{"formula": "SrV2O6", "sg": "C2/m", "xc": "DFT-PBEsol", "unit-cell volume (18 atoms) [Å³]": 293.8}
{"formula": "Ni2Rh7", "sg": "P-31m", "xc": "DFT (r2SCAN)", "cell volume (9 atoms) [Å³]": 118.8}